When Pb7SnTe8 (Fm-3m) is calculated with r2SCAN+rVV10, the lattice vibrational entropy at 50 K is 221 J/(mol K), the lattice vibrational entropy at 100 K is 450 J/(mol K), the lattice vibrational entropy at 200 K is 714 J/(mol K), the lattice vibrational entropy at 298 K is 870 J/(mol K), the lattice vibrational entropy at 600 K is 1147 J/(mol K) and the lattice vibrational entropy at 1000 K is 1350 J/(mol K).